Calculations on Mg2Cr2O7 (C2/m) with r2SCAN meta-GGA yield a unit-cell volume (Z = 2) of 257.5 Å³.

Calculations on Li₂Ca₄O₅ (P3̄m1, trigonal) with r2SCAN meta-GGA yield a unit-cell volume of 135.0 Å³ and a number of atoms in the cell of 11.